1. Tl3O4 [Fd-3m]: r²SCAN plasma frequency 3.02 eV, rms Fermi velocity 4.72 ×10⁵ m/s, resistivity times mean free path 26.9 ×10⁻¹⁶ Ω m²
2. glassy Nb28.57O71.43, point defect Ni_i: HSE06 (remark: this method missed its lab check; a learned potential made the glass) standard deviation over sites of the vertical level above valence band (charge +3 to +2) 0.27 eV, standard deviation over sites of the vertical level above valence band (charge +1 to +2) 0.22 eV
3. HfAlC2 [P4/mmm], -2.4% uniaxial strain along [001]: HSE06 (remark: without LO-TO splitting) top optical phonon 716 cm⁻¹
4. AgGaGeS4 [I-4], Ga on Ag's site: r2SCAN with HSE06 band edges (remark: further charges may be stable) zero phonon line (hole capture at charge +1) 1.70 eV, relaxation energy (hole capture at charge +1) 0.75 eV, mean phonon energy (hole capture at charge +1) 29 meV, lower bound on the Huang Rhys factor (hole capture at charge +1) 25.9, classical barrier to nonradiative capture (hole capture at charge +1) 0.30 eV, emission peak if radiative (hole capture at charge +1) 0.95 eV